Q: What does r²SCAN with independent particles and HSE06's gap, where absorption reaches 1 per μm give for CuPt-ordered GaAlAs2 (gap: HSE06, wavelength: 193, thickness: 500)?
A: The photon energy at which the absorption coefficient reaches 1 μm⁻¹ is 1.78 eV.